ZnSrSb (C2/m, No. 12) by r²SCAN+SOC -> unit cell volume (Z = 4) 355.2 Å³
V₂Rh₃AgO₁₀ (R3̄m, No. 166) by r²SCAN+rVV10 -> unit cell volume (hexagonal axes, Z = 3) 599.5 Å³
PtFeCo6 (Cmmm) by PBEsol -> unit cell volume (Z = 2) 179.5 Å³
Sn₃SrO₄ (P6̄2c, No. 190) by HSE06 -> unit cell volume 291.7 Å³, number of formula units Z 2, volume per atom 18.23 Å³